monoclinic Bi6Se5 (space group C2/m) by HSE06 => unit cell volume (Z = 2) 646.8 Å³
SnGeSi14 (space group P-42m) by PBE => unit cell volume 343.0 Å³, number of formula units Z 1
tetragonal Zn2Cu4La (space group I4/mmm) by PET-OMat-S (machine-learned potential) => unit cell volume 220.9 Å³, number of atoms in the cell 14
orthorhombic HfZrO4 (space group Cmmm) by PET-OMAD-S (machine-learned potential) => unit cell volume 150.4 Å³, number of formula units Z 2
MgSi2Se5 (space group P21) by r²SCAN+rVV10 => unit cell volume 1606 Å³, number of formula units Z 8, volume per atom 25.10 Å³
tetragonal MgCl2 (space group I-42d) by PBE => unit cell volume (Z = 4) 396.7 Å³
hexagonal AgNb (space group P-6m2) by PBEsol => unit cell volume 33.99 Å³, number of atoms in the cell 2
tetragonal Al3NiSiN5 (space group P42mc) by r²SCAN => unit cell volume (20 atoms) 201.6 Å³
tetragonal Ga2Zr3 (space group P4/mbm) by PBE => unit cell volume 200.6 Å³, number of atoms in the cell 10
monoclinic SnThNa2S4 (space group P2/m) by PBEsol => unit cell volume (Z = 1) 191.9 Å³
Pr2O2(CO3) (space group Ama2) by PBE => unit cell volume (32 atoms) 456.6 Å³
rhombohedral Zn3Mg2O5 (space group R3m) by PBEsol => unit cell volume (hexagonal axes) 355.0 Å³, number of formula units Z 3
monoclinic ZrTiSeO5 (space group Pm) by rev-vdW-DF2 => unit cell volume (Z = 1) 102.7 Å³
orthorhombic CoBa2Se2O6Cl2 (space group Pnnm) by MACE-MPA-0 (machine-learned potential) => unit cell volume 486.5 Å³, number of atoms in the cell 26
hexagonal Ir3Zr5B (space group P63/mcm) by PBEsol => unit cell volume 310.3 Å³, number of atoms in the cell 18
orthorhombic PbLi2Se3 (space group Imm2) by PBEsol => unit cell volume (Z = 2) 310.1 Å³, volume per atom 25.84 Å³